MgZrCu [P4/nmm] was studied in PBEsol, where its wavenumber of the lowest-lying optical phonon at the Brillouin zone centre (negative if imaginary) equals 94.73 cm^-1, its 300 K lattice-scattering resistivity in the basal plane equals 16.26 μΩ cm, its phonon-induced electrical resistivity in the c direction at 300 K equals 21.60 μΩ cm, its total EPC strength λ equals 0.367 and its electronic MFP λ_e (T = 300 K) equals 9.301 nm.
Electrons in BaSnF6 [R-3] was studied in r2SCAN + SOC, where its maximum power factor divided by relaxation time at 300 K equals 3.3 ×10¹⁰ W/(m K² s), its maximum power factor divided by relaxation time at 600 K equals 8.9 ×10¹⁰ W/(m K² s) and its maximum power factor divided by relaxation time at 900 K equals 15 ×10¹⁰ W/(m K² s).
Within HSE06 + SOC, conduction electrons in Rh2CaO4 [Pnma] is found to have a S at carrier concentration 1e+18 cm⁻³ and T = 600 K of -624 uV/K, a S at carrier concentration 1e+19 cm⁻³ and T = 600 K of -428 uV/K, a S at carrier concentration 1e+20 cm⁻³ and T = 600 K of -245 uV/K and a S at carrier concentration 1e+21 cm⁻³ and T = 600 K of -129 uV/K.
AuPtPdHf [I-4m2] was studied in PBEsol + SOC, where its Eliashberg coupling constant λ equals 0.16, its relative contribution of the three lowest phonon branches to λ equals 31 %, its superconducting transition temperature equals 0.00 K, its anisotropic T_c equals 0.00 K, its phonon-enhanced Sommerfeld coefficient equals 3.2 mJ/(K² mol of formula units) and its spin-summed density of states at the Fermi energy equals 0.29 per eV per atom.